Simulation summary

## argyrodite Ag7PS6, (111) facet, terminated by 3 S, with 6 Ag, 3 Ag, 3 Ag (out of Ag3S) and 4 S beneath, from the bulk band edges
r2SCAN results
surface ionisation energy: 5.54 eV